First-principles data

| Crystal | Symmetry | Method | Volume of the unit cell [Å³] | Number of atoms in the cell |
|---|---|---|---|---|
| SmGaSb$_{2}$ | C222$_{1}$ | r²SCAN | 420.2 | 16 |